Simulation summary

| Formula | Space group | Method | Calculated whole band gap of the insulating spin [eV] |
|---|---|---|---|
| Ba3CaRh2O9 | P-3m1 | r2SCAN | 1.85 |